Compound, Symmetry, System, Theory, Remark, Result
MgCrPuO₆, P-31c, -, r2SCAN+U, -, mean Bader effective charge Q_B of Mg 1.76 e; mean Bader effective charge Q_B of Cr 1.98 e; mean Bader effective charge Q_B of Pu 2.78 e; mean Bader effective charge Q_B of O -1.09 e
HfRhPdCu, F-43m, -, DFT-r2SCAN, -, imaginary part of the dielectric constant due to interband transitions at 0.5 eV 55; imaginary part of the dielectric constant due to interband transitions at 0.75 eV 34; imaginary part of the dielectric constant due to interband transitions at 1 eV 32; imaginary part of the dielectric constant due to interband transitions at 1.25 eV 29; imaginary part of the dielectric constant due to interband transitions at 1.5 eV 22; imaginary part of the dielectric constant due to interband transitions at 2 eV 16
copper niobate, P-1, -, DFT-r2SCAN, -, heat of formation -2.39 eV/atom
SrNiPd₂Ga₄, R-3m, -, DFT-r2SCAN, -, mean Bader effective charge Q_B of Sr 1.37 e; mean Bader effective charge Q_B of Ni -0.27 e; mean Bader effective charge Q_B of Pd -0.86 e; mean Bader effective charge Q_B of Ga 0.15 e
BaPu2F8, P-1, -, r2SCAN shifted to the HSE06 gap, -, energy at which direct absorption first reaches 1 per micrometre 3.57 eV; calculated absorption onset energy minus bandgap 0.01 eV; energy at which direct absorption first reaches 10 per micrometre 3.59 eV; direct contribution to the absorption coefficient at 589 nm 0.00 per μm; ideal solar cell efficiency for a 0.5 μm thick absorber with direct absorption only 0.9 %
Sr₃CuNb₂O₉, C2/m, -, DFT-r2SCAN, -, "band gap pressure coefficient -31.7 meV/GPa; calculated bandgap volume deformation potential α_V 4.41 eV; calculated V(∂E_g^dir/∂V) 4.54 eV; normalized volume derivative of the magnetic moment, (V/M)(dM/dV) 0.09; B 139 GPa"
Zn₃GaB₆PO₁₂, R3m, -, DFT-r2SCAN, -, EFG tensor eigenvalue V_zz for Zn -7.14 ×10²¹ V/m²; Zn-site field-gradient asymmetry parameter 0.06; absolute value of eQV_zz/h at the zinc nucleus 21.1 MHz; frequency of the uppermost Zn NQR line 6.31 MHz; EFG tensor eigenvalue V_zz for Ga -10.8 ×10²¹ V/m²; Ga-site field-gradient asymmetry parameter 0.00
NdTm₃S₆, P2₁/m, -, DFT-r2SCAN, -, mean atomic volume 22.9 Å^3/atom
LaYV2O8, I-4m2, "(110) surface, ending in 2 O over LaV, from the bulk band edges", DFT-HSE06, -, VBM depth below vacuum 8.23 eV
InBiO₄, P2/c, -, PET-OMat-S+D3(BJ) (machine-learned potential), -, "mean κ_lat (T = 300 K) 10.30 W/(m K); κ_l,avg (300 K, no isotope scattering) 10.31 W/(m K)"
Ni₆SiAs, Cmcm, -, r2SCAN with the coupling to phonons, -, linear specific heat coefficient at the r2SCAN level 11.88 mJ/(mol K²)
CsPd2F6, Fd-3m, -, DFT-r2SCAN, -, Pd atomic magnetic moment μ(Pd) 1.06 μB; F atomic magnetic moment μ(F) 0.10 μB
La₂Pt₃Hg₃, Amm2, -0.8% biaxial strain in the (001) plane, DFT-PBEsol, -, density of states within about 0.2 eV of the Fermi energy 0.524 states/eV per atom; E_strain 1.014 meV/atom; average in-plane stress (tensile positive) -0.965 GPa
La₂CuAu₂, C2/m, -, DFT-r2SCAN, -, heat of formation -0.69 eV/atom
elpasolite-type (NH₄)₂NaInF₆, -, -, DFT-r2SCAN, -, frequency of the uppermost H NQR line 0.167 MHz; EFG tensor eigenvalue V_zz for F 7.03 ×10²¹ V/m²; F-site field-gradient asymmetry parameter 0.00
Li₃AlMo₂O₆(AsO₄)₂, P-1, -, DFT-r2SCAN, -, elastic modulus c24 14.6 GPa; elastic modulus c25 -0.3 GPa; elastic modulus c26 -18.7 GPa; elastic modulus c34 18.0 GPa; elastic modulus c35 7.5 GPa; elastic modulus c36 -11.3 GPa
RuB₂ (001)/Cu₃AsS₄ (010), -, -, r2SCAN+rVV10 with HSE06 band edges, this method failed a lab check: a barrier's change between two metals on one substrate, Schottky barrier to the conduction band 0.499 eV; Schottky barrier to the valence band 0.470 eV
silicon monotelluride, Cmc2₁, -, HSE06 with spin–orbit coupling, -, undoped electrical conductivity over relaxation time along the a axis at 600 K 0.00083 ×10¹⁸ per Ω m s; undoped electrical conductivity over relaxation time along the a axis at 900 K 0.030 ×10¹⁸ per Ω m s; intrinsic σ/τ along b at 600 K 0.00097 ×10¹⁸ per Ω m s; intrinsic σ/τ along b at 900 K 0.031 ×10¹⁸ per Ω m s; undoped electrical conductivity over relaxation time along the c axis at 600 K 0.0026 ×10¹⁸ per Ω m s; undoped electrical conductivity over relaxation time along the c axis at 900 K 0.094 ×10¹⁸ per Ω m s
Rb₂K₃PuO₆, C2/m, -, DFT-r2SCAN, -, "unsigned on-site spin magnetic moment (Pu, w/ SOC) 1.11 μB; total spin magnetic moment with spin-orbit coupling 0.97 μB per formula unit"
Lu₂Cu₂In, P4/mbm, -, DFT-r2SCAN, -, width of the energy range where the principal components of Re ε differ in sign 0.00 eV; average interband ε₂ between 800 and 2500 nm 30
zincblende gallium arsenide, F-43m, "diffusion of the Zn_Ga-V_Ga complex, 4- charge state", DFT-HSE06, "The guest and the vacancy have formal charges of one sign, so they may repel, and be kept together only by the definition", migration barrier for 3D percolation 2.05 eV; highest transition state energy for dopant hopping 1.58 eV
Pt₃Pb/Si (111) Schottky junction, -, -, DFT-r2SCAN, -, specific interface energy γ_i -2.30 J/m²
Mg₂Cd₄S₃Se₃, Cm, -, DFT-HSE06, -, frequency of the lowest Γ-point optical mode (negative values denote imaginary frequencies) 46.93 1/cm
YClI2, C2/m, -, r2SCAN+D3(BJ), -, electron band mass 1.38 m₀
Sr₂LaZn₃, Cmmm, -, DFT-r2SCAN, -, 450 nm reflectance 58 %; 550 nm reflectance 64 %; 633 nm reflectance 60 %; 650 nm reflectance 60 %
NiSb/GaN (0001) Schottky junction, -, -, r2SCAN with HSE06 band edges, this method failed its lab check, Schottky barrier to the conduction band 1.07 eV; Schottky barrier to the valence band 2.09 eV
SrScSi₄, Pbam, -, DFT-r2SCAN, -, mean Bader effective charge Q_B of Sr 1.37 e; mean Bader effective charge Q_B of Sc 1.46 e; mean Bader effective charge Q_B of Si -0.71 e
Cd2GeSiN4, I-42m, "+3% biaxial strain in the (001) plane, other dimensions held", DFT-HSE06, -, calculated E_g (direct) 1.512 eV
LaTa₂Si₂C, P4/mmm, -, vdW-DF2, -, heat of formation -0.49 eV/atom
La₅Ag, P4/mmm, "+3% biaxial strain in the (110) plane, other dimensions held", DFT-HSE06, -, frequency of the lowest Γ-point optical mode (negative values denote imaginary frequencies) 39.01 1/cm
Si6CSn2Ge3, C2, -, DFT-PBEsol, without LO-TO splitting, highest-frequency Γ mode without LO–TO splitting 664 1/cm
Tl2U3SbO12, C2/m, -, r2SCAN+U, -, EFG tensor eigenvalue V_zz for Tl -7.24 ×10²¹ V/m²; Tl-site field-gradient asymmetry parameter 0.47; EFG tensor eigenvalue V_zz for Sb 2.46 ×10²¹ V/m²; Sb-site field-gradient asymmetry parameter 0.41; absolute value of eQV_zz/h at the antimony nucleus 32.3 MHz; frequency of the uppermost Sb NQR line 9.40 MHz